DFT results

DFT (r2SCAN) run on PdAgO2 [C2/m] finished: cell volume V (Z = 4) = 218.0 Å³
PET-OMat-S (machine-learned potential) run on NaHg₂GaS₄ (sodium mercury gallium sulfide) [#5] finished: volume of the conventional unit cell (Z = 2) = 407.6 Å³
GFN1-xTB (tight binding) run on In₆P₂NAs₃ [#157] finished: volume of the conventional unit cell = 302.3 Å³, number of atoms in the cell = 12
DFT (PBEsol) run on Sn₂Y₂Cu₂As₃P [#8] finished: conventional cell volume = 439.6 Å³, number of formula units Z = 2
rev-vdW-DF2 run on Hf₂AlC MAX phase [#194] finished: conventional cell volume (8 atoms) = 131.5 Å³, volume per atom = 16.44 Å³
DFT (r2SCAN) run on MoP₂ (molybdenum phosphide) [#36] finished: unit cell volume (12 atoms) = 177.1 Å³, volume per atom = 14.76 Å³
hybrid DFT (HSE06) run on Pu-Zn compound PuZn₂ [#227] finished: conventional cell volume = 469.4 Å³, number of atoms in the cell = 24, volume per atom = 19.56 Å³
DFT (PBE) run on rock salt NbN finished: cell volume V (Z = 4) = 87.34 Å³, volume per atom = 10.92 Å³
DFT (r2SCAN) run on Sn₄GeSi₃ [#156] finished: unit-cell volume = 219.3 Å³, number of formula units Z = 1
DFT (PBEsol) run on V₂MnSn₂Si₄ (vanadium manganese tin silicide) [#5] finished: conventional cell volume = 260.0 Å³, number of formula units Z = 2
r²SCAN+rVV10 run on Li-Au-Sn compound LiAuSn [#194] finished: unit-cell volume (6 atoms) = 114.4 Å³
DFT (r2SCAN) run on La-Pd-Al compound La₁₁Pd₄Al₉ [#65] finished: conventional cell volume = 1243 Å³, number of formula units Z = 2
r²SCAN+rVV10 run on As2Se3 [Pnma] finished: volume of the conventional unit cell = 498.6 Å³, number of formula units Z = 4
HISS run on Mn-Fe-Pt compound Mn₂FePt₉ [#164] finished: cell volume (12 atoms) = 178.7 Å³
DFT (r2SCAN) run on Ce-V-Al compound CeV₂Al₂₀ [#227] finished: unit cell volume = 2997 Å³, number of atoms in the cell = 184
RPBE run on vulcanite CuTe [#59] (remark: it relaxed far from the starting structure) finished: cell volume = 128.4 Å³, number of atoms in the cell = 4
PET-MAD-S 1.6 (machine-learned potential) run on PbSiP₂ [#122] finished: cell volume = 366.3 Å³, number of formula units Z = 4
DFT (r2SCAN) run on La₂Ti₂Ta₂N₅ (lanthanum titanium tantalum nitride) [#166] finished: unit cell volume (hexagonal axes, Z = 3) = 428.3 Å³
SG4 run on Ti-Mn-Pd compound Ti₃MnPd₄ [#123] finished: volume of the conventional unit cell = 115.3 Å³, number of formula units Z = 1
DFT (PBEsol) run on La-Au-In compound LaAu₄In [#216] finished: volume of the unit cell (24 atoms) = 494.2 Å³
DFT (r2SCAN) run on EuNiAl₄Si₂ (europium nickel aluminum silicide) [#123] finished: unit cell volume = 137.3 Å³, number of formula units Z = 1, volume per atom = 17.16 Å³
DFT (PBEsol) run on La-Co compound La₃Co [#62] finished: cell volume = 441.0 Å³, number of formula units Z = 4
PET-MAD-S 1.6 (machine-learned potential) run on Ga₂SiTe [#156] finished: cell volume = 102.8 Å³, number of atoms in the cell = 4
hybrid DFT (HSE06) run on NaZnSb [P4/nmm] finished: unit cell volume (Z = 2) = 147.7 Å³
DFT (PBE) run on Bi₃Sb₅ (bismuth antimonide) [#160] finished: unit cell volume (hexagonal axes, 24 atoms) = 813.5 Å³
r²SCAN+rVV10 run on KTlTe2 [I4/mcm] finished: unit cell volume = 548.6 Å³, number of atoms in the cell = 16, volume per atom = 34.29 Å³
GFN1-xTB (tight binding) run on GaAl₃SbAs₃ [#156] finished: unit cell volume (8 atoms) = 185.5 Å³, volume per atom = 23.18 Å³
rev-vdW-DF2 run on MgSn₃O₄ (magnesium tin oxide) [#99] finished: unit cell volume = 143.4 Å³, number of atoms in the cell = 8
hybrid DFT (HSE06) run on CaNi₃SiGe₃O₁₂ [#148] finished: cell volume (hexagonal axes) = 550.5 Å³, number of formula units Z = 3
DFT (r2SCAN) run on InGa2Al2 [C2/m] finished: unit-cell volume (10 atoms) = 199.9 Å³, volume per atom = 19.99 Å³
DFT (PBEsol) run on Cs₅RbBr₆ (cesium rubidium bromide) [#164] finished: unit-cell volume (Z = 1) = 544.9 Å³
DFT (r2SCAN) run on Ti-Pt compound TiPt₅ [#65] finished: unit-cell volume (12 atoms) = 181.8 Å³, volume per atom = 15.15 Å³